Simulation summary

formula & space group & case & theory & remark & result \\
\hline
monoclinic K2AuOH & P2_1/m & - & DFT (r2SCAN) & - & NN O–H separation 0.97 Å; NN K–O separation 2.57 Å; NN K–Au separation 3.38 Å \\
Na3Mn3GeO8 & C2/m & - & r²SCAN+U shifted to the HSE06 gap & - & threshold energy for direct absorption of 1 per micrometer 3.39 eV; calculated absorption onset relative to the band gap 0.23 eV; threshold energy for direct absorption of 10 per micrometer 4.94 eV; direct contribution to the absorption coefficient at 589 nm 0.00 per μm; ideal PCE at 0.5 μm absorber thickness (direct transitions only) 1.9 % \\
orthorhombic InAm2NbO7 & Imma & - & DFT (r2SCAN) & - & magnetization 0.94 T \\
FeCu4Au5 & P4/mmm & - & DFT (r2SCAN) & - & (ρλ)_max (worst transport axis) 20.8 ×10⁻¹⁶ Ω m² \\
monoclinic La4B2N5 & C2/m & - & DFT (r2SCAN) & - & incompressibility 138 GPa \\
InAsSe3 & Cmc21 & Ce on In's site, in the growth that favours it most & r²SCAN+rVV10 with HSE06 band edges & further charges may be stable & E_form at the VBM (q = +1) 0.65 eV; E_form at the VBM (q = 0) 1.06 eV; E_form at the VBM (q = -1) 2.64 eV \\
trigonal Na2CoCuH6 & P-3m1 & - & DFT (r2SCAN) & - & principal EFG component V_zz at the Na site 1.20 ×10²¹ V/m²; quadrupole asymmetry parameter for sodium 0.00; unsigned quadrupole coupling constant (QCC) of Na 3.01 MHz; highest NQR transition frequency for Na 1.51 MHz; principal EFG component V_zz at the Co site 1.97 ×10²¹ V/m²; quadrupole asymmetry parameter for cobalt 0.00 \\
orthorhombic NaBaZrF7 & Pnma & - & DFT (r2SCAN) & - & incompressibility 53 GPa \\
tetragonal Ag6GeSO8 & I4_1/amd & Pb-for-Ag substitution (Pb_{Ag}) (4-fold site), substituted fraction x = 1/12 & DFT (LDA) & doubtful: it includes the strain energy of another functional's geometry & substitution energy E_sub -1.5 eV \\
orthorhombic Y3Bi2Te & Immm & - & DFT (r2SCAN) & - & r2SCAN plasma frequency 3.76 eV; ρ(300 K) for 8 nm × 8 nm wire from r2SCAN 38.9 μΩ·cm; r2SCAN electron-phonon resistivity at 77 K in the Ziman approximation 4.35 μΩ·cm; Drude mean free time of electrons at 300 K from the r2SCAN functional 14.6 fs; temperature coefficient of the phonon-limited resistivity at 300 K in r2SCAN 0.350 % per K; resistivity anisotropy ρ_max/ρ_min (r2SCAN) 1.07 \\
triclinic NaHg2GaCl4 & P1 & - & r²SCAN+rVV10 shifted to the HSE06 gap & - & threshold energy for direct absorption of 1 per micrometer 3.21 eV; calculated absorption onset relative to the band gap 0.35 eV; threshold energy for direct absorption of 10 per micrometer 3.49 eV; direct contribution to the absorption coefficient at 589 nm 0.00 per μm; ideal PCE at 0.5 μm absorber thickness (direct transitions only) 2.4 % \\
NbB(001) (Cmcm) grown on Pd3P2S8(0001) (P-3m1) & - & - & r²SCAN+rVV10 & - & smallest cross-interface atomic separation 1.79 Å; dipole-induced potential shift at the interface -1.84 eV \\
monoclinic Ca2YSbO6 & Pc & - & DFT (r2SCAN) & - & elastic tensor component C44 75.6 GPa; elastic tensor component C55 60.1 GPa; elastic tensor component C66 70.7 GPa; elastic tensor component C15 -8.0 GPa; elastic tensor component C25 -20.4 GPa; elastic tensor component C35 16.2 GPa \\
orthorhombic Na2ReH9 & Pnma & - & DFT (r2SCAN) & - & effective mass of electrons 1.40 m₀ \\
α-UB2C & - & - & DFT (r2SCAN) & - & ω_p 2.72 eV; rms electron group velocity at E_F 2.73 ×10⁵ m/s; ρλ 19.5 ×10⁻¹⁶ Ω m²; minimum plasma energy ħω_p 1.70 eV; maximum Drude plasma frequency 3.62 eV; ρλ product along the best axis 12.3 ×10⁻¹⁶ Ω m² \\
monoclinic PbS3(102) surface & P2_1/m & Pb (out of PbS) termination above S (out of PbS) and S, from the bulk band edges & r²SCAN+rVV10 & - & E_vac − E_VBM 4.5 eV \\
monoclinic Zr2NiP(111) surface & P2_1/m & treated as non-magnetic & DFT (r2SCAN) & - & surface energy σ 1.7 J m⁻² \\
orthorhombic La2Ga4O9 & Pbam & - & DFT (r2SCAN) & - & formation energy relative to the convex hull 93 meV per atom; E_coh 5.57 eV per atom; crystal density 5.88 g/cc \\
Ir8Pt & I4/mmm & - & hybrid DFT (HSE06) & - & DOS near E_F (about ±0.2 eV) 0.783 states/eV per atom \\
orthorhombic Ni2PtO4 & Pbam & - & r²SCAN+U & - & magnetic moment per atom 0.0 Bohr magnetons per atom \\
orthorhombic Mn2SiSe4 & Pnma & at a temperature of 600 K & DFT (r2SCAN) & - & cubic anharmonicity of the forces at classical thermal amplitudes as a percentage of the harmonic term 27; % of heat-carrying phonon scattering from 4ph processes 13; percentage of lattice thermal conductivity from wave-like tunnelling 31 \\
Y2NpPuO8 & Pmmm & - & DFT (r2SCAN) & - & formation energy relative to the convex hull 26 meV per atom; E_coh 6.77 eV per atom; crystal density 8.67 g/cc; formation enthalpy with spin-orbit coupling -3.582 eV per atom \\
cubic BaRhSi & P2_13 & - & OFR2 & doubtful: it includes the strain energy of another functional's geometry & enthalpy of formation -0.7 eV per atom \\
amorphous AlN & - & Si on Al's site & hybrid DFT (HSE06) & this method missed its lab check in oxides; a learned potential made the glass; only 3 of 6 sites gave a value & SD of vertical charge transition level from E_VBM across defect sites (q: -1 → 0) 0.35 eV \\
monoclinic RbKNiBr4 & P2_1/m & - & r²SCAN+U+rVV10 shifted to the HSE06 gap & - & threshold energy for direct absorption of 1 per micrometer 3.49 eV; calculated absorption onset relative to the band gap 0.06 eV; threshold energy for direct absorption of 10 per micrometer 3.90 eV; direct contribution to the absorption coefficient at 589 nm 0.00 per μm; ideal PCE at 0.5 μm absorber thickness (direct transitions only) 1.3 % \\
Cu6Sn & R-3m & - & MACE-MPA-0 (machine-learned potential) & - & wavenumber of the lowest-lying optical phonon at the Brillouin zone centre (negative if imaginary) 71.21 cm^-1 \\
rhombohedral CsNa2YCl6 & R3 & - & HISS & - & calculated band-gap energy 7.2 eV \\
trigonal AlGeTe3 & P-31m & - & r²SCAN and r²SCAN+rVV10 & - & low-frequency dielectric constant 14 \\
hexagonal MgCuBi & P6_3mc & - & DFT (r2SCAN) & - & volume-specific absorption cross-section σ_abs/V of a small sphere in H₂O (400–700 nm) 9.1 μm²/μm³; volume-specific absorption cross-section σ_abs/V of a small sphere in H₂O (700–1350 nm) 2.3 μm²/μm³ \\
orthorhombic La3FeC3 & Cmcm & - & DFT (r2SCAN) & - & D(E_F) 0.33 per eV per atom \\
hexagonal Ni6RhIr & P-6m2 & - & DFT (r2SCAN) & - & elastic tensor component C11 368 GPa; elastic tensor component C12 198 GPa; elastic tensor component C13 154 GPa; elastic tensor component C33 390 GPa; elastic tensor component C44 49.6 GPa \\
monoclinic Mg3Pd2Ag2 & C2/m & - & DFT (r2SCAN) & - & reflectance at a wavelength of 450 nm 50 %; reflectance at a wavelength of 550 nm 78 %; reflectance at a wavelength of 633 nm 86 %; reflectance at a wavelength of 650 nm 87 % \\